Computed values

r2SCAN+rVV10 predicts that the La2ZnSb4(112) surface (No. 115) has a surface energy per unit area of 0.87 J/m2.
r2SCAN gives the ScTiAu4(210) surface (No. 123) a surface energy per unit area of 1.56 J/m2.
r2SCAN gives the Pr3InO(111) surface (No. 221) a surface energy per unit area of 1.11 J/m2.
r2SCAN gives a (21-30)-oriented surface of fluoborite (Mg3(BO3)F3) a surface energy per unit area of 1.05 J/m2.